First-principles data

According to r2SCAN+rVV10, triclinic C20H26CoF8N4O10 (P-1) has a VBM offset between the two spin channels of 0.66 eV and an opposite-spin CBM relative to the overall CBM of 0.92 eV.
According to r2SCAN, monoclinic lead tungsten oxide (Pb2WO5) (C2/m) has a frequency of the most intense IR-active phonon of 813 cm⁻¹, an integrated molar absorption coefficient of the strongest IR band of 1337 km/mol, a total IR intensity of 5969 km/mol and a maximum polar-mode LO frequency ωLO of 946 cm⁻¹.
According to HSE06, Ca2Cr2O7 (P-1) has a largest sphere-integrated Cr moment magnitude of 0.83 μ_B and a largest sphere-integrated O moment magnitude of 0.10 μ_B.
According to r2SCAN+D3(BJ)-ATM, 2H-ScCuO2 (uniaxially strained by -3% along [1-100]) has a strain energy per atom of 6.834 meV atom⁻¹ and a uniaxial stress (+ tensile, − compressive) of -5.765 GPa.
At the r2SCAN level, tetragonal Ti3VCo4 intermetallic (P4/mmm) shows a total magnetic moment per atom of 0.58 μB/atom.
At the r2SCAN+rVV10 level, Pd3In7 (Im-3m) shows a DOS near EF (about ±0.4 eV) of 0.219 states/eV per atom.
According to r2SCAN, tetragonal Mg2Pd2In intermetallic (P4/mbm) has a V/N of 17.9 Å³ per atom.
According to r2SCAN, hexagonal scandium zirconium manganese telluride (Sc3Zr3MnTe2) (P-62m) has a per-atom electron population of the occupied Te(5s) states of 1.7, a tellurium 5s band centre (filled states only, Fermi level at zero) of -12.87 eV, a per-atom electron population of the occupied Te(5p) states of 4.5 and a tellurium 5p band centre (filled states only, Fermi level at zero) of -4.72 eV.